DFT results

crystal & space group & functional & result \\
\hline
VSbO2F6 & No. 2 & r2SCAN+rVV10 & electron mass within layers 12 m_e; electron density of states mass 15 m_e; effective density of conduction states at 300 K 1.5e+21 per cm³; distance to the next conduction band 0.14 eV; hole mass 16 m_e; hole mass within layers 11 m_e \\
CdAgBr4 & No. 10 & r2SCAN+rVV10 & electron mass within layers 3.5 m_e; electron density of states mass 10 m_e; effective density of conduction states at 300 K 8e+20 per cm³; distance to the next conduction band of its spin 3.48 eV; hole mass 1.5 m_e; hole mass within layers 1.1 m_e \\
Pt2TiS6 & C2/m & r2SCAN+rVV10 & electron mass within layers 0.49 m_e; electron density of states mass 2.3 m_e; effective density of conduction states at 300 K 8.7e+19 per cm³; distance to the next conduction band 0.34 eV; hole mass 1.4 m_e; hole mass within layers 1.1 m_e \\
Ca(NH3)2(BH4)2 & Pbcn & r2SCAN+rVV10 & electron mass within layers 0.72 m_e; electron density of states mass 0.77 m_e; effective density of conduction states at 300 K 1.7e+19 per cm³; distance to the next conduction band 0.28 eV; hole mass 2.6 m_e; hole mass within layers 4.5 m_e \\
ScIBr & P21/m & r2SCAN+rVV10 & electron mass within layers 1.6 m_e; electron density of states mass 6.9 m_e; effective density of conduction states at 300 K 4.5e+20 per cm³; distance to the next conduction band of its spin 0.06 eV; hole mass 1.7 m_e; hole mass within layers 1.1 m_e \\
TiPuCl6 & No. 12 & r2SCAN+U+rVV10 & electron mass within layers 3.3 m_e; electron density of states mass 3.6 m_e; effective density of conduction states at 300 K 1.7e+20 per cm³; distance to the next conduction band of its spin 0.07 eV; distance to the conduction bottom of the other spin 0.85 eV; hole mass within layers 45 m_e \\
CaCo2Mn4O12 & P1 & r2SCAN+U+rVV10 & electron mass within layers 1.9 m_e; electron density of states mass 3.1 m_e; effective density of conduction states at 300 K 1.3e+20 per cm³; distance to the next conduction band of its spin 0.02 eV; distance to the conduction bottom of the other spin 0.53 eV; hole mass 4.5 m_e \\
Cd(NO3)(OH)·H2O & No. 61 & r2SCAN+rVV10 & electron mass within layers 4.0 m_e; electron density of states mass 4.6 m_e; effective density of conduction states at 300 K 2.4e+20 per cm³; distance to the next conduction band 0.00 eV; hole mass 5.5 m_e; hole mass within layers 4.1 m_e \\